First-principles data

formula & space group & functional & remark & net spin moment [Bohr magnetons per atom] \\
\hline
BaNiCl5 & Immm & r²SCAN+U+rVV10 & - & 0.0 \\
scheelite-type UGeO4 & - & r²SCAN+U & - & 0.0 \\
KYbSiS4 & P21 & HSE06+D3 & in its own antiferromagnetic order & 0.0 \\
ZnSiP2 & P-4m2, tetragonal & LAK & - & 0.0 \\